Calculated properties

Within r2SCAN meta-GGA, Mn2FeB2 in #127 is found to have a mean Bader charge (Mn) of 0.70 e, a mean Bader charge (Fe) of 0.18 e and a mean Bader charge (B) of -0.79 e.
Within r2SCAN meta-GGA, Ce2Zn17 in R-3m is found to have a mean Bader charge (Ce) of 1.38 e and a mean Bader charge (Zn) of -0.16 e.
AgScGeS3 in #62 was studied in r2SCAN meta-GGA, where its mean Bader charge (Ag) equals 0.39 e, its mean Bader charge (Sc) equals 1.85 e, its mean Bader charge (Ge) equals 0.84 e and its mean Bader charge (S) equals -1.02 e.
Tl2MoCl2F4 in C2/m was studied in r2SCAN+U, where its mean Bader charge (Tl) equals 0.85 e, its mean Bader charge (Mo) equals 2.46 e, its mean Bader charge (Cl) equals -0.64 e and its mean Bader charge (F) equals -0.72 e.
Sc2Pt3AuSi4 in P-4m2 was studied in r2SCAN meta-GGA, where its mean Bader charge (Sc) equals 1.67 e, its mean Bader charge (Pt) equals -2.22 e, its mean Bader charge (Au) equals -1.02 e and its mean Bader charge (Si) equals 1.09 e.
CaAu2GeSe4 in #23 was studied in r2SCAN+rVV10, where its mean Bader charge (Ca) equals 1.54 e, its mean Bader charge (Au) equals -0.04 e, its mean Bader charge (Ge) equals 0.97 e and its mean Bader charge (Se) equals -0.61 e.
Within r2SCAN+rVV10, KCuHgBr4 in #11 is found to have a mean Bader charge (K) of 0.87 e, a mean Bader charge (Cu) of 0.59 e, a mean Bader charge (Hg) of 0.65 e and a mean Bader charge (Br) of -0.53 e.
SrCu5Al7 in #44 was studied in r2SCAN meta-GGA, where its mean Bader charge (Sr) equals 1.19 e, its mean Bader charge (Cu) equals -1.10 e and its mean Bader charge (Al) equals 0.63 e.
HgO2 in Pbca was studied in r2SCAN+rVV10, where its mean Bader charge (Hg) equals 1.08 e and its mean Bader charge (O) equals -0.54 e.
BiAsO4 in I41/a was studied in r2SCAN meta-GGA, where its mean Bader charge (Bi) equals 2.15 e, its mean Bader charge (As) equals 2.84 e and its mean Bader charge (O) equals -1.25 e.
K3PuSe4 in P2/c was studied in r2SCAN+rVV10, where its mean Bader charge (K) equals 0.80 e, its mean Bader charge (Pu) equals 1.79 e and its mean Bader charge (Se) equals -1.05 e.
Ge2Sb2Te5 in Cm was studied in r2SCAN+rVV10, where its mean Bader charge (Ge) equals 0.40 e, its mean Bader charge (Sb) equals 0.57 e and its mean Bader charge (Te) equals -0.39 e.
Ni2MnSe4 in #12 was studied in r2SCAN meta-GGA, where its mean Bader charge (Ni) equals 0.57 e, its mean Bader charge (Mn) equals 1.12 e and its mean Bader charge (Se) equals -0.57 e.
Within r2SCAN meta-GGA, Mg4IrAg in C2/m is found to have a mean Bader charge (Mg) of 1.46 e, a mean Bader charge (Ir) of -3.75 e and a mean Bader charge (Ag) of -2.08 e.
NaCmF4 in #143 was studied in r2SCAN meta-GGA, where its mean Bader charge (Na) equals 0.91 e, its mean Bader charge (Cm) equals 2.33 e and its mean Bader charge (F) equals -0.81 e.
Within r2SCAN meta-GGA, Y2Au6Si3 in #189 is found to have a mean Bader charge (Y) of 1.87 e, a mean Bader charge (Au) of -1.01 e and a mean Bader charge (Si) of 0.77 e.
SmAsO4 in I41/a was studied in r2SCAN meta-GGA, where its mean Bader charge (Sm) equals 2.32 e, its mean Bader charge (As) equals 2.87 e and its mean Bader charge (O) equals -1.30 e.
Within r2SCAN+rVV10, K2TlCdCl5 in #71 is found to have a mean Bader charge (K) of 0.86 e, a mean Bader charge (Tl) of 0.81 e, a mean Bader charge (Cd) of 1.21 e and a mean Bader charge (Cl) of -0.75 e.
Within r2SCAN meta-GGA, Ta5Mo4Zn in #123 is found to have a mean Bader charge (Ta) of 0.60 e, a mean Bader charge (Mo) of -0.58 e and a mean Bader charge (Zn) of -0.68 e.
CsGdS2 in #194 was studied in r2SCAN+rVV10, where its mean Bader charge (Cs) equals 0.78 e, its mean Bader charge (Gd) equals 1.94 e and its mean Bader charge (S) equals -1.36 e.
Cs2CoVSe4 in #70 was studied in r2SCAN+rVV10, where its mean Bader charge (Cs) equals 0.81 e, its mean Bader charge (Co) equals 0.59 e, its mean Bader charge (V) equals 1.38 e and its mean Bader charge (Se) equals -0.90 e.
Sc3NbRu4 in I4/mmm was studied in r2SCAN meta-GGA, where its mean Bader charge (Sc) equals 1.50 e, its mean Bader charge (Nb) equals 1.12 e and its mean Bader charge (Ru) equals -1.41 e.
Within r2SCAN meta-GGA, Zr2GeSb in R-3m is found to have a mean Bader charge (Zr) of 1.55 e, a mean Bader charge (Ge) of -1.74 e and a mean Bader charge (Sb) of -1.36 e.
TlWOCl4 in #12 was studied in r2SCAN+U+rVV10, where its mean Bader charge (Tl) equals 0.76 e, its mean Bader charge (W) equals 2.60 e, its mean Bader charge (O) equals -1.12 e and its mean Bader charge (Cl) equals -0.56 e.
Within r2SCAN meta-GGA, Na2B2Se7 in #15 is found to have a mean Bader charge (Na) of 0.88 e, a mean Bader charge (B) of 0.87 e and a mean Bader charge (Se) of -0.50 e.
Within r2SCAN+rVV10, C14H15AlBCl4NO2 in #2 is found to have a mean Bader charge (Cl) of -0.83 e.
FeCo7Ni2 in #2 was studied in r2SCAN meta-GGA, where its mean Bader charge (Fe) equals 0.34 e, its mean Bader charge (Co) equals 0.01 e and its mean Bader charge (Ni) equals -0.22 e.
Within r2SCAN+rVV10, Cs3CeAc3Te8 in #166 is found to have a mean Bader charge (Cs) of 0.78 e, a mean Bader charge (Ce) of 1.73 e, a mean Bader charge (Ac) of 1.92 e and a mean Bader charge (Te) of -1.23 e.
Within r2SCAN+rVV10, C9H12ClN3O4 in #2 is found to have a mean Bader charge (C) of 0.34 e, a mean Bader charge (H) of 0.27 e, a mean Bader charge (O) of -0.87 e, a mean Bader charge (N) of -0.72 e and a mean Bader charge (Cl) of -0.75 e.
Within r2SCAN meta-GGA, Mg2AgAu2 in #127 is found to have a mean Bader charge (Mg) of 1.61 e, a mean Bader charge (Ag) of -0.20 e and a mean Bader charge (Au) of -1.51 e.
Tl3Sc3TiSe8 in #166 was studied in r2SCAN+rVV10, where its mean Bader charge (Tl) equals 0.60 e, its mean Bader charge (Sc) equals 1.79 e, its mean Bader charge (Ti) equals 1.78 e and its mean Bader charge (Se) equals -1.12 e.
BaSr10Ca2 in #69 was studied in r2SCAN meta-GGA, where its mean Bader charge (Ba) equals 1.02 e and its mean Bader charge (Sr) equals 0.19 e.